{"formula": "Rb2AgCl7", "sg": "C2/m", "xc": "r2SCAN+rVV10", "cell volume V [Å³]": 578.0, "number of atoms in the cell": 20}
{"formula": "L12 AuCu3", "sg": "Pm-3m", "xc": "revPBE", "cell volume V [Å³]": 55.23, "number of atoms in the cell": 4, "volume per atom [Å³]": 13.81}
{"formula": "ZnP2", "sg": "P-3m1", "xc": "LDA", "cell volume V (3 atoms) [Å³]": 44.94}
{"formula": "perovskite lanthanum scandium oxide", "xc": "HSE06", "cell volume V (20 atoms) [Å³]": 265.0}